1T-Te2Ti (P-3m1, trigonal)
functional: vdW-DF2
conventional cell volume: 93.85 Å³
number of formula units Z: 1
volume per atom: 31.28 Å³

Cu2Pd5 (C2/m, monoclinic)
functional: MACE-MPA-0 (machine-learned potential)
conventional cell volume: 204.4 Å³
number of formula units Z: 2
volume per atom: 14.60 Å³

LiZnN (P21/c)
functional: DFT-PBEsol
conventional cell volume: 132.6 Å³
number of atoms in the cell: 12

Cr3Si-type Nb3Si
functional: PET-MAD-S 1.6 (machine-learned potential)
conventional cell volume: 133.5 Å³
number of atoms in the cell: 8

F6HgSi (R-3, rhombohedral)
functional: DFT (LDA)
conventional cell volume (hexagonal axes): 278.5 Å³
number of atoms in the cell: 24
volume per atom: 11.60 Å³

FeIr3 (Fmmm)
functional: mBEEF
remark: doubtful
conventional cell volume: 211.9 Å³
number of formula units Z: 4

B3C5Li4 (Cmm2, orthorhombic)
functional: DFT-r2SCAN
conventional cell volume (24 atoms): 175.7 Å³

C2PbSi (P3m1, trigonal)
functional: PW91
conventional cell volume: 58.62 Å³
number of atoms in the cell: 4

AsBe2Na2Sb (P-6m2, hexagonal)
functional: DFT (LDA)
conventional cell volume: 116.1 Å³
number of formula units Z: 1

Co2F2O5Sr3 (I4/mmm, tetragonal)
functional: PBE+U
conventional cell volume: 320.4 Å³
number of atoms in the cell: 24

Bi2CuZr6 (P-62m, hexagonal)
functional: DFT-r2SCAN
conventional cell volume (Z = 1): 202.0 Å³

trirutile CuO6Ta2
functional: DFT-r2SCAN
conventional cell volume: 204.3 Å³
number of atoms in the cell: 18

BaSrHfZrO6 (F-43m)
functional: DFT-r2SCAN
conventional cell volume: 574.8 Å³
number of formula units Z: 4

In2GaAlAs4 (I-42m)
functional: PET-MAD-S 1.6 (machine-learned potential)
conventional cell volume: 408.3 Å³
number of atoms in the cell: 16
volume per atom: 25.52 Å³

O6Si2Sn (C222, orthorhombic)
functional: rigid-ion Morse (force field)
conventional cell volume: 302.6 Å³
number of atoms in the cell: 18

At6Rb2Zr (Fm-3m, cubic)
functional: r2SCAN+rVV10
conventional cell volume: 1638 Å³
number of atoms in the cell: 36

B6C3La2Th (R-3m, rhombohedral)
functional: DFT-r2SCAN
conventional cell volume (hexagonal axes, Z = 3): 457.2 Å³

ordered Sc2Se0.5S2.5 (C2/m, monoclinic)
functional: DFT-r2SCAN
conventional cell volume: 443.8 Å³
number of atoms in the cell: 20

CCaCoO4 (Ccc2, orthorhombic)
functional: PBE+U
conventional cell volume: 798.6 Å³
number of atoms in the cell: 56
volume per atom: 14.26 Å³

AsBi2Nb2Ta (Imm2, orthorhombic)
functional: DFT-PBEsol
conventional cell volume: 497.0 Å³
number of atoms in the cell: 24

RbBeSb (P63/mmc)
functional: PBEsol+D3
conventional cell volume: 170.4 Å³
number of atoms in the cell: 6
volume per atom: 28.41 Å³

Hf2S5SeSn (P3m1, trigonal)
functional: SevenNet-0+D3(BJ) (machine-learned potential)
conventional cell volume (Z = 1): 196.8 Å³

Br2HNaSn (P4/mmm, tetragonal)
functional: DFT-PBE
conventional cell volume (Z = 1): 141.4 Å³

ideal β-cristobalite GeO2 (Fd-3m, cubic)
functional: WC
conventional cell volume (Z = 8): 516.2 Å³
volume per atom: 21.51 Å³

Cr2Cu2S6Sb (C2/m, monoclinic)
functional: DFT-r2SCAN
conventional cell volume (Z = 2): 471.3 Å³

GePb5Se6 (C2/m, monoclinic)
functional: DFT-PBEsol
conventional cell volume: 654.3 Å³
number of atoms in the cell: 24
volume per atom: 27.26 Å³

FMgPSr (P4/nmm, tetragonal)
functional: DFT-r2SCAN
conventional cell volume (8 atoms): 158.4 Å³
volume per atom: 19.80 Å³

AgSnY (P-6m2, hexagonal)
functional: optB86b-vdW
conventional cell volume: 140.1 Å³
number of formula units Z: 2
volume per atom: 23.35 Å³

AcTl3 (Pm-3m, cubic)
functional: DFT-r2SCAN
conventional cell volume: 123.9 Å³
number of atoms in the cell: 4

MgOSc3 (Pmmm, orthorhombic)
functional: DFT-PBEsol
conventional cell volume (5 atoms): 90.49 Å³
volume per atom: 18.10 Å³

Al3RhTiW (Amm2, orthorhombic)
functional: DFT-HSE06
conventional cell volume (12 atoms): 177.2 Å³
volume per atom: 14.77 Å³

MoSSe3V (P3m1, trigonal)
functional: HSE06+D3(BJ)
conventional cell volume: 109.1 Å³
number of atoms in the cell: 6